Simulation summary

| formula | space group | functional | isochoric specific heat at 298 K [J/(g K)] |
|---|---|---|---|
| CsPSeS2 | Immm, orthorhombic | r2SCAN+rVV10 | 0.361 |
| magnesium rhodium fluoride (MgRhF6) | R-3, rhombohedral | r2SCAN meta-GGA | 0.671 |
| bixbyite lanthanum(III) oxide | - | r2SCAN meta-GGA | 0.332 |
| SrMgVF6 | P-31c | r2SCAN+U | 0.688 |
| monazite-type strontium selenate | - | r2SCAN meta-GGA | 0.486 |
| As2SO6 | P21212, orthorhombic | r2SCAN+rVV10 | 0.554 |
| CaAl2S4 (calcium thioaluminate) | Fddd, orthorhombic | r2SCAN meta-GGA | 0.675 |
| magnesium manganese fluoride (MgMnF5) | P-1, triclinic | r2SCAN+U | 0.820 |
| silver scandium indium sulfide (Ag2ScInS4) | I-4, tetragonal | r2SCAN meta-GGA | 0.364 |
| copper titanium selenide (Cu2TiSe3) | C2/m, monoclinic | r2SCAN meta-GGA | 0.343 |
| Y(CN2)F | P21/m, monoclinic | r2SCAN meta-GGA | 0.591 |
| La2Hf2O5Se2 | I4/mmm | r2SCAN meta-GGA | 0.268 |
| lithium strontium antimonide (LiSrSb) | Pnma, orthorhombic | r2SCAN+rVV10 | 0.323 |
| potassium gold antimonide (K3Au3Sb2) | R-3m, rhombohedral | r2SCAN+rVV10 | 0.205 |
| magnesium hafnium nitride (MgHfN2) | R-3m, rhombohedral | r2SCAN meta-GGA | 0.328 |
| C6H6NO8PrS | P-1, triclinic | r2SCAN+rVV10 | 0.688 |
| strontium manganese fluoride (Sr4MnF10) | I4/m, tetragonal | r2SCAN+U | 0.567 |
| Tm2O2(CN2) | P-3m1, trigonal | r2SCAN meta-GGA | 0.306 |